Simulation summary

AlSrZn (Cmce, no. 64) by r2SCAN -> lightness in the CIE L*a*b* color space 79, CIE 1976 a* coordinate 8, CIELAB yellow-blue coordinate b* 31, metric chroma C*$_{ab}$ 32